Computed values

With r2SCAN+rVV10, we obtain for Mg2NiCuSnSb (R3m, rhombohedral) a magnetic moment of 0.00 μB/formula unit. With DFT (r2SCAN), we obtain for Hf8HgZn2C6Bi (P21/m, monoclinic) a magnetic moment of 0.00 μB/formula unit.